{"formula": "Ta3NbC4", "sg": "Pm-3m", "xc": "r2SCAN", "volume of the unit cell [Å³]": 89.11, "number of atoms in the cell": 8}
{"formula": "FeCo3Ni3", "sg": "P6_3/m", "xc": "r2SCAN", "volume of the unit cell (Z = 2) [Å³]": 150.1}
{"formula": "InScO3", "sg": "P6_3/mmc", "xc": "PBEsol", "volume of the unit cell (10 atoms) [Å³]": 127.8, "volume per atom [Å³]": 12.78}
{"formula": "RbBeCl3", "sg": "C2/m", "xc": "r2SCAN+rVV10", "volume of the unit cell [Å³]": 499.0, "number of formula units Z": 4, "volume per atom [Å³]": 24.95}
{"formula": "Ga4BAs3Sb2", "sg": "Cm", "xc": "PET-OMat-S (machine-learned potential)", "volume of the unit cell (20 atoms) [Å³]": 475.1}
{"formula": "Hf2TiC3", "sg": "I4/mmm", "xc": "SevenNet-0 (machine-learned potential)", "volume of the unit cell [Å³]": 142.6, "number of atoms in the cell": 12, "volume per atom [Å³]": 11.88}
{"formula": "Y3Sc3NiTe2", "sg": "P-62m", "xc": "r2SCAN", "volume of the unit cell (Z = 1) [Å³]": 218.4}
{"formula": "NiAs2", "sg": "C2/c", "xc": "LDA", "volume of the unit cell (Z = 4) [Å³]": 200.2}
{"formula": "In6AlP7", "sg": "R3m", "xc": "PET-MAD-S 1.6 (machine-learned potential)", "volume of the unit cell (hexagonal axes) [Å³]": 1047, "number of atoms in the cell": 42}
{"formula": "Ni4Sn3Si", "sg": "Pm", "xc": "MACE-MPA-0 (machine-learned potential)", "volume of the unit cell [Å³]": 125.9, "number of atoms in the cell": 8}
{"formula": "Si3F10", "sg": "P1", "xc": "HSE06", "volume of the unit cell [Å³]": 1017, "number of atoms in the cell": 52, "volume per atom [Å³]": 19.56}
{"formula": "HfSe2", "sg": "Pca2_1", "xc": "r2SCAN", "volume of the unit cell [Å³]": 275.0, "number of atoms in the cell": 12, "volume per atom [Å³]": 22.92}